First-principles data

Compound & Symmetry & Method & Shear modulus [GPa] & Young's modulus [GPa] & Poisson ratio & Density [g/cm³] & Hydrostatic bulk modulus [GPa] & Universal anisotropy index \\
\hline
Hf4Cu2S & C2/m & DFT-r2SCAN & 61.8 & 162 & 0.31 & 11.5 & 140 & 1.0 \\